When 3C-SiC in F-43m is calculated with SevenNet-l3i5 (machine-learned potential), the unit cell volume is 84.04 Å³, the number of atoms in the cell is 8 and the volume per atom is 10.50 Å³. We ran r²SCAN on B6N5As in Cm and found that its cell volume is 170.0 Å³ and its number of formula units Z is 2. When GaY6Te5 in C2/m is calculated with GGA-PBEsol, the unit cell volume is 666.1 Å³ and the number of formula units Z is 2. We ran r2SCAN+rVV10 on Ba2RaCl6 in Immm and found that its volume of the unit cell (Z = 2) is 596.2 Å³. When Dy2O2Te (dysprosium oxide telluride) in I4/mmm is calculated with MACE-MPA-0 (machine-learned potential), the unit cell volume (Z = 2) is 190.7 Å³. We ran PBE+U on TlFeMo2O8 in P-3m1 and found that its conventional cell volume is 218.9 Å³, its number of formula units Z is 1 and its volume per atom is 18.24 Å³. We ran PET-OMAD-S (machine-learned potential) on BiTlCs2Br6 in I4/mmm and found that its unit cell volume (20 atoms) is 818.8 Å³ and its volume per atom is 40.94 Å³. When BaAu2H4 in P-3m1 is calculated with r²SCAN, the unit-cell volume is 106.3 Å³ and the number of formula units Z is 1. We ran GGA-PBEsol on IrMoGe2 in P2_1 and found that its unit cell volume (Z = 2) is 119.3 Å³. When In8FeLa2 in P4/mmm is calculated with r²SCAN, the volume of the unit cell (11 atoms) is 279.2 Å³ and the volume per atom is 25.38 Å³. When V3Pt2 in Fmmm is calculated with GGA-PBEsol, the unit-cell volume (20 atoms) is 274.8 Å³. We ran GGA-PBE on zinc-blende SnGe and found that its volume of the conventional unit cell is 244.6 Å³, its number of formula units Z is 4 and its volume per atom is 30.57 Å³. We ran r²SCAN on PbRh5Sb3 in Cmcm and found that its cell volume V (36 atoms) is 720.0 Å³. When Al4CO4 in Cmc21 is calculated with MACE-MPA-0 (machine-learned potential), the volume of the unit cell (36 atoms) is 453.3 Å³. We ran r2SCAN+rVV10 on MnPb4Se2Te3 in I4mm (remark: not the ground state) and found that its unit cell volume is 608.1 Å³ and its number of atoms in the cell is 20. We ran GGA-PBEsol on Au3Cu3Sn2 in Amm2 and found that its unit cell volume (Z = 2) is 264.4 Å³. When Al12Ni in I4/mmm is calculated with r²SCAN, the conventional cell volume (26 atoms) is 397.5 Å³. We ran rev-vdW-DF2 on LaCu2 in P6/mmm and found that its volume of the unit cell is 61.47 Å³ and its number of atoms in the cell is 3. We ran r2SCAN+rVV10 on In4SeS3 in Pmn21 and found that its volume of the unit cell is 482.9 Å³, its number of formula units Z is 2 and its volume per atom is 30.18 Å³. When Mg3PtZn3Ge2 in P-62m is calculated with optB88-vdW, the unit-cell volume is 157.8 Å³ and the number of formula units Z is 1. When PdSe (palladium monoselenide) in P4_2/mbc is calculated with RPBE, the unit-cell volume (Z = 24) is 1015 Å³ and the volume per atom is 21.15 Å³. We ran GFN1-xTB (tight binding) on C2Ge5Si5 in P3m1 and found that its volume of the conventional unit cell (12 atoms) is 231.8 Å³. When SnPbEuLi5 in P4/mmm is calculated with r²SCAN, the unit cell volume is 165.4 Å³ and the number of atoms in the cell is 8. We ran PET-OMat-S (machine-learned potential) on RuPN in P2_1/c and found that its volume of the unit cell (12 atoms) is 141.1 Å³.